First-principles data

Formula & Space group & Theory & Heat of formation [eV/atom] \\
\hline
trigonal Al$_{5}$NiAgRh & P3m1 & MACE-MPA-0 (machine-learned potential) & -0.40 \\